DFT results

Task: estimate the r²SCAN result for Al2Cu15Y2 (R-3m, #166).
Answer: distance to the convex hull 31 meV per atom, cohesive energy of the solid 4.06 eV/atom, density of states at the Fermi level 0.49 per eV per atom, band value of the electronic specific heat coefficient 22.0 mJ/(mol K²) and ρ_calc 7.56 g/cm^3

Task: estimate the PBEsol+DMFT result for C4MoW2Zr (C2/m, #12).
Answer: Sommerfeld parameter γ 8.216 mJ/(mol K²)

Q: What does r²SCAN give for HSeY (P-6m2, #187)?
A: The vibrational entropy at 50 K is 4.5 J/(mol K), the vibrational entropy at 100 K is 20.4 J/(mol K), the vibrational entropy at 200 K is 48.3 J/(mol K), the vibrational entropy at 298 K is 67.8 J/(mol K), the vibrational entropy at 600 K is 108.9 J/(mol K) and the vibrational entropy at 1000 K is 143.7 J/(mol K).

Q: What does PBEsol, harmonic, at constant volume give for Mg3MnO4 (I4/mmm, #139)?
A: The constant-volume heat capacity at 298 K (PBEsol, harmonic approximation) is 157.6 J/(mol K).

Q: What does r²SCAN give for Na3NpS6Ti2 (C2/m, #12)?
A: The distance to the convex hull is 32 meV per atom, the cohesive energy of the solid is 4.57 eV/atom, the density of states at the Fermi level is 0.45 per eV per atom, the band value of the electronic specific heat coefficient is 12.6 mJ/(mol K²), the ρ_calc is 4.07 g/cm^3 and the spin-orbit-corrected formation energy per atom is -1.665 eV/atom.

Task: estimate the r²SCAN result for C2GeSbTi4 (P-6m2, #187).
Answer: distance to the convex hull 44 meV per atom, cohesive energy of the solid 5.86 eV/atom, density of states at the Fermi level 0.50 per eV per atom, band value of the electronic specific heat coefficient 9.44 mJ/(mol K²), ρ_calc 6.03 g/cm^3 and spin-orbit-corrected formation energy per atom -0.811 eV/atom

Task: estimate the PET-MAD, harmonic, at constant volume, on a structure that the potential relaxed and DFT didn't result for CuOSc (P3, #143).
Answer: harmonic heat capacity at 298 K by a learned potential 63.3 J/(mol K)

Task: estimate the r2SCAN, quasi-harmonic to first order, at constant pressure, with the electrons' part, if any result for niobium gallium carbide MAX phase (Nb2GaC) (P63/mmc, #194).
Answer: heat capacity at constant pressure at 300 K (r2SCAN) 84.8 J/(mol K)